Formula, Space group, Case, Method, Remark, Result
LaNb7O12, P21/c, electrons, r2SCAN + spin-orbit coupling, "The undoped crystal's own electrons and holes change the coefficient by 10 μV/K or more up to 10¹⁹ per cm³ at 600 K and up to 10²⁰ at 900 K, and the second set's often at heavier doping and lower temperature too. Those values hang on the gap, and on giving electrons and holes the same relaxation time. r2SCAN usually makes a gap too narrow. In the DFT code and without spin-orbit coupling, HSE06 gives these bands a gap of 1.21 eV", thermoelectric power (TEP) at 900 K with doping of 1e+18 per cubic centimetre -4 uV/K; thermoelectric power (TEP) at 900 K with doping of 1e+19 per cubic centimetre -110 uV/K; thermoelectric power (TEP) at 900 K with doping of 1e+20 per cubic centimetre -288 uV/K; thermoelectric power (TEP) at 900 K with doping of 1e+21 per cubic centimetre -113 uV/K
MgTi2O5, "C2/c, monoclinic", electrons, HSE06 + spin-orbit coupling, -, thermoelectric power (TEP) at 900 K with doping of 1e+18 per cubic centimetre -815 uV/K; thermoelectric power (TEP) at 900 K with doping of 1e+19 per cubic centimetre -617 uV/K; thermoelectric power (TEP) at 900 K with doping of 1e+20 per cubic centimetre -419 uV/K; thermoelectric power (TEP) at 900 K with doping of 1e+21 per cubic centimetre -224 uV/K
Ag2HgSnTeS3, "Cm, monoclinic", holes, r2SCAN + spin-orbit coupling, "The undoped crystal's own electrons and holes change the coefficient by 10 μV/K or more up to 10¹⁹ per cm³ at 300 K, up to 10²⁰ at 600 K and up to 10²⁰ at 900 K, and the second set's often at heavier doping and lower temperature too. Those values, of which some even have their sign reversed, hang on the gap, and on giving electrons and holes the same relaxation time. r2SCAN usually makes a gap too narrow. HSE06 gives these bands a gap of 0.66 eV", thermoelectric power (TEP) at 900 K with doping of 1e+18 per cubic centimetre -58 uV/K; thermoelectric power (TEP) at 900 K with doping of 1e+19 per cubic centimetre -18 uV/K; thermoelectric power (TEP) at 900 K with doping of 1e+20 per cubic centimetre 226 uV/K; thermoelectric power (TEP) at 900 K with doping of 1e+21 per cubic centimetre 130 uV/K
Ba2ZnGe2OS6, "P-421m, tetragonal", holes, r2SCAN + spin-orbit coupling, -, thermoelectric power (TEP) at 900 K with doping of 1e+18 per cubic centimetre 804 uV/K; thermoelectric power (TEP) at 900 K with doping of 1e+19 per cubic centimetre 605 uV/K; thermoelectric power (TEP) at 900 K with doping of 1e+20 per cubic centimetre 407 uV/K; thermoelectric power (TEP) at 900 K with doping of 1e+21 per cubic centimetre 208 uV/K
Sb8Te9, R-3m, holes, r2SCAN + spin-orbit coupling, "The undoped crystal's own electrons and holes change the coefficient by 10 μV/K or more up to 10¹⁹ per cm³ at 300 K, up to 10²⁰ at 600 K and up to 10²⁰ at 900 K, and the second set's often at heavier doping and lower temperature too. Those values, of which some even have their sign reversed, hang on the overlap, and on giving electrons and holes the same relaxation time. r2SCAN can close a real gap. HSE06 gives these bands no gap", thermoelectric power (TEP) at 900 K with doping of 1e+20 per cubic centimetre 61 uV/K
HgC4N2H4Br2, C2/m, holes, HSE06 + spin-orbit coupling, -, thermoelectric power (TEP) at 900 K with doping of 1e+18 per cubic centimetre 736 uV/K; thermoelectric power (TEP) at 900 K with doping of 1e+19 per cubic centimetre 538 uV/K; thermoelectric power (TEP) at 900 K with doping of 1e+20 per cubic centimetre 339 uV/K; thermoelectric power (TEP) at 900 K with doping of 1e+21 per cubic centimetre 137 uV/K
monoclinic Sr2ZnWO6, -, electrons, r2SCAN + spin-orbit coupling, -, thermoelectric power (TEP) at 900 K with doping of 1e+18 per cubic centimetre -837 uV/K; thermoelectric power (TEP) at 900 K with doping of 1e+19 per cubic centimetre -638 uV/K; thermoelectric power (TEP) at 900 K with doping of 1e+20 per cubic centimetre -440 uV/K; thermoelectric power (TEP) at 900 K with doping of 1e+21 per cubic centimetre -243 uV/K
delta′-NbN, "P63/mmc, hexagonal", electrons, r2SCAN + spin-orbit coupling, "The undoped crystal's own electrons and holes change the coefficient by 10 μV/K or more up to 10²¹ per cm³ at 300 K, up to 10²¹ at 600 K and up to 10²¹ at 900 K, and the second set's often at heavier doping and lower temperature too. Those values, of which some even have their sign reversed, hang on the overlap, and on giving electrons and holes the same relaxation time. r2SCAN can close a real gap. HSE06 gives these bands no gap", thermoelectric power (TEP) at 900 K with doping of 1e+18 per cubic centimetre 17 uV/K; thermoelectric power (TEP) at 900 K with doping of 1e+19 per cubic centimetre 17 uV/K; thermoelectric power (TEP) at 900 K with doping of 1e+20 per cubic centimetre 17 uV/K; thermoelectric power (TEP) at 900 K with doping of 1e+21 per cubic centimetre 14 uV/K
Zn3BeS4, "I-42m, tetragonal", holes, HSE06 + spin-orbit coupling, -, thermoelectric power (TEP) at 900 K with doping of 1e+18 per cubic centimetre 739 uV/K; thermoelectric power (TEP) at 900 K with doping of 1e+19 per cubic centimetre 541 uV/K; thermoelectric power (TEP) at 900 K with doping of 1e+20 per cubic centimetre 345 uV/K; thermoelectric power (TEP) at 900 K with doping of 1e+21 per cubic centimetre 164 uV/K
Ba2SiTe4, "P21/m, monoclinic", electrons, r2SCAN + spin-orbit coupling, -, thermoelectric power (TEP) at 900 K with doping of 1e+18 per cubic centimetre -644 uV/K; thermoelectric power (TEP) at 900 K with doping of 1e+19 per cubic centimetre -449 uV/K; thermoelectric power (TEP) at 900 K with doping of 1e+20 per cubic centimetre -253 uV/K; thermoelectric power (TEP) at 900 K with doping of 1e+21 per cubic centimetre -86 uV/K
Y2GeO5, C2/c, holes, r2SCAN + spin-orbit coupling, -, thermoelectric power (TEP) at 900 K with doping of 1e+18 per cubic centimetre 769 uV/K; thermoelectric power (TEP) at 900 K with doping of 1e+19 per cubic centimetre 571 uV/K; thermoelectric power (TEP) at 900 K with doping of 1e+20 per cubic centimetre 372 uV/K; thermoelectric power (TEP) at 900 K with doping of 1e+21 per cubic centimetre 171 uV/K
Pb2CdO2Cl2, "C2/m, monoclinic", electrons, r2SCAN + spin-orbit coupling, -, thermoelectric power (TEP) at 900 K with doping of 1e+18 per cubic centimetre -627 uV/K; thermoelectric power (TEP) at 900 K with doping of 1e+19 per cubic centimetre -429 uV/K; thermoelectric power (TEP) at 900 K with doping of 1e+20 per cubic centimetre -235 uV/K; thermoelectric power (TEP) at 900 K with doping of 1e+21 per cubic centimetre -75 uV/K